DFT results

potassium tetraselenoantimonate (K$_3$SbSe$_4$) (R3c), electrons | HSE06 + SOC | peak τ-scaled power factor σS²/τ at 300 K: 3.3 ×10¹⁰ W/(m K² s) | peak τ-scaled power factor σS²/τ at 600 K: 8.1 ×10¹⁰ W/(m K² s) | peak τ-scaled power factor σS²/τ at 900 K: 12 ×10¹⁰ W/(m K² s)
SnYGe (Cmcm), (151) slab | r2SCAN | γ$_{surf}$: 0.9 J m-2